{"formula": "GaPdMg", "sg": "I4mm, No. 107", "xc": "PBEsol", "cell volume V [Å³]": 94.32, "number of formula units Z": 2, "volume per atom [Å³]": 15.72}
{"formula": "BaCO3", "sg": "Pnma, No. 62", "xc": "SevenNet-l3i5 (machine-learned potential)", "cell volume V (20 atoms) [Å³]": 350.8}
{"formula": "SnGe4Si7", "sg": "Cm, No. 8", "xc": "GFN1-xTB (tight binding)", "cell volume V [Å³]": 562.3, "number of formula units Z": 2}
{"formula": "HfTiAsP", "sg": "P-3m1", "xc": "r2SCAN", "cell volume V [Å³]": 140.1, "number of atoms in the cell": 8, "volume per atom [Å³]": 17.51}
{"formula": "HfTe3", "sg": "P2_1/m, No. 11", "xc": "LDA", "cell volume V [Å³]": 219.3, "number of formula units Z": 2}
{"formula": "Ti10CoSnSb4", "sg": "I422", "xc": "r2SCAN", "cell volume V (32 atoms) [Å³]": 572.2}
{"formula": "LaBiIn2O6", "sg": "Pmn21", "xc": "HSE06", "cell volume V [Å³]": 276.6, "number of formula units Z": 2, "volume per atom [Å³]": 13.83}
{"formula": "NiLiO2", "sg": "P2_1/c, No. 14", "xc": "r²SCAN+U+rVV10", "cell volume V [Å³]": 66.24, "number of atoms in the cell": 8}
{"formula": "AlNiO4", "sg": "Pmmm, No. 47", "xc": "PBEsol", "cell volume V [Å³]": 107.1, "number of formula units Z": 2, "volume per atom [Å³]": 8.927}
{"formula": "GaIrLi2", "sg": "F-43m, No. 216", "xc": "LDA", "cell volume V (16 atoms) [Å³]": 202.9}
{"formula": "hexagonal-diamond Ge", "xc": "PBEsol", "cell volume V (4 atoms) [Å³]": 92.57}
{"formula": "cubic Laves phase Al2Lu", "xc": "PBE+D3", "cell volume V (24 atoms) [Å³]": 447.8}
{"formula": "CuGe4Se3Te2", "sg": "I4mm, No. 107", "xc": "MACE-MPA-0 (machine-learned potential)", "cell volume V (Z = 2) [Å³]": 476.5}
{"formula": "ScAu5Si", "sg": "P4/mmm", "xc": "MACE-MPA-0 (machine-learned potential)", "cell volume V [Å³]": 128.2, "number of formula units Z": 1, "volume per atom [Å³]": 18.32}
{"formula": "Al2MgGeO6", "sg": "R3, No. 146", "xc": "optPBE-vdW", "cell volume V (hexagonal axes, 30 atoms) [Å³]": 280.7}
{"formula": "W5V3", "sg": "Im-3m, No. 229", "xc": "OFR2", "cell volume V [Å³]": 235.0, "number of atoms in the cell": 16}
{"formula": "NiLuAs", "sg": "P6_3/mmc, No. 194", "xc": "HSE06", "cell volume V (6 atoms) [Å³]": 103.2, "volume per atom [Å³]": 17.21}
{"formula": "Sn2Ni9Eu", "sg": "P4/mbm, No. 127", "xc": "PBE+U", "cell volume V [Å³]": 333.4, "number of formula units Z": 2, "volume per atom [Å³]": 13.89}
{"formula": "Mo2WRu", "sg": "Fm-3m, No. 225", "xc": "PET-MAD-S 1.6 (machine-learned potential)", "cell volume V (Z = 4) [Å³]": 244.5}
{"formula": "MgHgSeTe", "sg": "Pmm2, No. 25", "xc": "PBE", "cell volume V [Å³]": 128.3, "number of atoms in the cell": 4, "volume per atom [Å³]": 32.06}
{"formula": "TaHfLi2", "sg": "Pmm2, No. 25", "xc": "PBE", "cell volume V [Å³]": 76.38, "number of formula units Z": 1}
{"formula": "Ni2NBr", "sg": "P3m1", "xc": "PW91", "cell volume V (Z = 1) [Å³]": 58.56}
{"formula": "NiCo2RuSi2", "sg": "P3m1, No. 156", "xc": "GAM", "cell volume V [Å³]": 65.78, "number of atoms in the cell": 6}
{"formula": "NaCl-type CdS", "xc": "PBEsol", "cell volume V (Z = 4) [Å³]": 158.0}